DFT results

AgTiTeO6 (C2/c) was studied in r2SCAN meta-GGA, where its TN equals 30 K, its TMF equals 82 K, its Curie–Weiss temperature equals -97 K, its bandwidth of the spin-wave dispersion equals 46 meV, its largest spin-wave velocity equals 42 km s⁻¹ and its minimum spin-wave velocity equals 7.6 km s⁻¹.

Within PBEsol+D3(BJ), Lu substituting for In in InBi (P4/nmm) (25% Lu) is found to have a DOS near EF (about ±0.4 eV) of 0.509 states/eV per atom.

Within r2SCAN with HSE06 band edges, a Cl(O) center in M-type LuTaO4 (C2/c, monoclinic) (8f site at (0.16, 0.29, 0.66), most favorable growth conditions for the defect) (remark: further charges may be stable) is found to have an E_f(q = +1, EF = E_VBM) of -1.43 eV, an E_f(q = 0, EF = E_VBM) of 2.80 eV and an E_f(q = -1, EF = E_VBM) of 7.53 eV.

Within r2SCAN+rVV10, Bi3Te2S (P-3m1) is found to have a bulk elastic modulus of 33 GPa.